DFT results

r2SCAN run on cubic Y3Cu3Sb4 (space group No. 220) finished: energy separation between the two highest valence bands = 0.00 eV
r2SCAN with HSE06 band edges run on LiNbO3-type ZnSnO3 (space group R3c), Zn on Sn's site, in the growth that favours it most (remark: further charges may be stable) finished: charge-state -1 formation energy (E_F at the VB maximum) = 4.71 eV, charge-state -2 formation energy (E_F at the VB maximum) = 6.32 eV
r2SCAN run on Zr2VFe3 (space group R-3m), (10-11) surface, ending in Zr over Fe and, on the other side, ending in VFe2 over Zr finished: average surface energy = 2.37 J/m2, isotropic part of the mean tensile surface stress = 1.3 N/m
r2SCAN with spin–orbit coupling run on orthorhombic Zr3FeN (space group No. 63) finished: orbital moment μ_L of Fe for spins parallel to the c axis = 0.043 μB, m_orb(Fe) for M ∥ b = 0.046 μB
r2SCAN run on monoclinic Li3PdPu2Se6 (space group No. 12) finished: V/N = 22.4 Å³/atom
the RPA on the volume (on PBEsol's orbitals) run on orthorhombic Na2MgCl4 (space group No. 55) finished: RPA equilibrium volume = 21.89 Å³/atom
r2SCAN with spin–orbit coupling run on monoclinic C20H28MgNa2O26 (space group No. 12) finished: r2SCAN band gap with spin-orbit coupling = 2.88 eV
r2SCAN and r2SCAN+rVV10 run on tetragonal AgCu2TaSe4 (space group No. 111) finished: optical dielectric constant = 6.22, ionic permittivity = 0.32, index of refraction (n) = 2.49, optical birefringence = 0.121, reflectance R (hν < E_g) = 0.183, electronic polarisability = 29.3 Å³ per formula unit
HSE06 run on zinc-blende SiGe (space group F-43m), Si vacancy, an ordered alloy (remark: shallow levels aren't counted) finished: q_max (most positive stable charge) = 1 e, most negative stable charge state = -3 e
WC run on Na2SrPbCl6 (space group R3) finished: electron effective mass = 1.30 m_e
SevenNet-l3i5 (machine-learned potential) run on Cu2AlGaO4 (space group Imm2) finished: bulk modulus B_0 = 159 GPa
r2SCAN+rVV10 run on cubic Ta2RuOs (space group No. 225), (221)-oriented surface finished: γ_surf = 2.76 J/m2
r2SCAN run on rhombohedral Rb2CdHf3O8 (space group No. 160) finished: occupation n_2p per O atom = 5.0, band center ε_2p − E_VBM of occupied O states = -1.97 eV
PBEsol run on SrLi2GeS2Se2 (space group C2), +1% biaxial strain in the (001) plane finished: lowest zone-centre optic mode frequency (negative when imaginary) = 81.10 cm-1, average ε_∞ = 5.653, direction-averaged n(0) = 2.378
r2SCAN with spin–orbit coupling run on L12 Pd3Sn (remark: The undoped crystal's own electrons and holes change the coefficient by 10 μV/K or more up to 10²¹ per cm³ at 300 K, up to 10²¹ at 600 K and up to 10²¹ at 900 K, and the second set's often at heavier doping and lower temperature too. Those values hang on the overlap, and on giving electrons and holes the same relaxation time) finished: intrinsic electrical conductivity divided by the relaxation time at 300 K = 94 ×10¹⁸ per Ω m s, intrinsic electrical conductivity divided by the relaxation time at 600 K = 90 ×10¹⁸ per Ω m s, intrinsic electrical conductivity divided by the relaxation time at 900 K = 91 ×10¹⁸ per Ω m s
r2SCAN run on rhombohedral BiScIn2O6 (space group No. 146) finished: elastic modulus c15 = 7.3 GPa
r2SCAN run on MgSc7In23TcS48 (space group R3) (remark: the magnetic order is undecided) finished: largest atomic magnetic moment = 1.95 μB, μ_0M_s = 0.02 T, min(E_non-FM) − E_FM = 0.0 meV per magnetic atom
r2SCAN run on Fe2PtCu (space group P4/mmm) finished: Fe spin moment magnitude (with SOC) = 3.09 μB, Pt spin moment magnitude (with SOC) = 0.35 μB, spin contribution to the total magnetic moment with SOC = 6.43 μB per formula unit
r2SCAN run on tetragonal SrPd2B2C (space group No. 139) finished: real dielectric function ε_1(633 nm) = 5.6, imaginary dielectric function ε_2(633 nm) = 16
HSEsol run on orthorhombic GeAs4O12 (space group No. 60) finished: V/N = 15.7 Å³/atom
HSE06 run on hexagonal KNpO2(CO3) (space group No. 194) finished: calculated E_gap = 4.02 eV
PBEsol run on trigonal InGa5P3Sb3 (space group No. 156) finished: lowest zone-centre optic mode frequency (negative when imaginary) = 26.08 cm-1
PET-OMAD-S (machine-learned potential) run on tetragonal AgIn4 (space group No. 87) finished: V/N = 23.3 Å³/atom
r2SCAN+D4 run on tetragonal Mo5Si3 (space group I4/mcm) finished: net spin moment = 0.00 μB per atom
r2SCAN run on cubic Co3Ru (space group No. 225) finished: formation energy = 0.09 eV per atom
r2SCAN run on tetragonal CaIn6Ga (space group No. 123) finished: principal EFG component V_zz at the Ca site = -0.01 ×10²¹ V/m², principal EFG component V_zz at the Ga site = -3.80 ×10²¹ V/m², asymmetry parameter η of the Ga EFG tensor = 0.00, Ga quadrupolar coupling constant C_Q (absolute value) = 15.7 MHz, highest ν_NQR(Ga) = 7.85 MHz
HSE06 run on rhombohedral Mn3WO6 (space group No. 148) finished: calculated direct band gap = 2.75 eV, calculated band gap in the presence of spin-orbit coupling = 2.67 eV
r2SCAN+rVV10 run on I4/mmm MoSi2 (001)/I41md NbP (001) interface finished: shortest distance across the interface = 2.54 Å
HSE06 run on monoclinic Ba2AlTe4 (space group No. 11), neutral point defect V_Al, 28-atom cell, from the pure elements (remark: doubtful: it includes the strain energy of another functional's geometry) finished: defect formation energy = 4.20 eV
r2SCAN run on Cu6InO8Cl (space group Fm-3m) finished: elastic modulus c11 = 234 GPa, elastic modulus c12 = 130 GPa, elastic modulus c44 = 55.4 GPa
HSE06 run on monoclinic Pb2HfReO6 (space group No. 12) finished: calculated direct band gap = 1.56 eV
r2SCAN run on monoclinic Sr2Cu(PO4)2 (space group No. 12), at 300 K finished: third- to second-order force ratio F_3/F_2 in percent at classical thermal displacements = 14, percent 4-phonon contribution to τ⁻¹ of heat-carrying phonons = 15, percent of lattice heat conduction due to interband phonon tunneling = 9